Simulation summary

| Compound | Space group | Theory | Remark | Total spin moment [μB per formula unit] |
|---|---|---|---|---|
| tetragonal Fe2CoPd2 | I4mm | PBEsol | doubtful; another spin order may be lower | 7.84 |
| cubic Dy4Ni4BiSb3 | P-43m | PBEsol | another spin order may be lower | 19.77 |
| cubic DyTl | Pm-3m | HSE06 | other calculations of this phase find no net moment | 4.95 |
| K2Pd6Sb | C2/m | r²SCAN | - | 0.00 |
| tetragonal Y2TiN2 | P4/nmm | r²SCAN | - | 0.00 |
| tetragonal Fe3Al4 | I4/mmm | r²SCAN | - | 4.18 |
| cubic Cs2CaPuCl6 | Fm-3m | r2SCAN+rVV10 | - | 6.0 |
| pseudowollastonite (CaSiO3) | C2/c | r²SCAN | - | 0.00 |
| monoclinic Zn2GaTe2SeI | Cm | r²SCAN | - | 0.00 |
| LiAuI2 | F222 | r2SCAN+rVV10 | - | 0.00 |
| antiperovskite Y3AlC | - | r²SCAN | - | 0.00 |
| cubic La3In5O12 | Ia-3d | r2SCAN+rVV10 | - | 0.00 |
| tetragonal ReGa2Ge | P42/mnm | r²SCAN | - | 0.00 |
| orthorhombic LaFeS3 | Pnma | r²SCAN | another spin order may be lower | 3.16 |
| cubic Fe2AlGe | Fm-3m | r²SCAN | - | 0.00 |
| orthorhombic KNiScF6 | Imma | r2SCAN+U | - | 0.00 |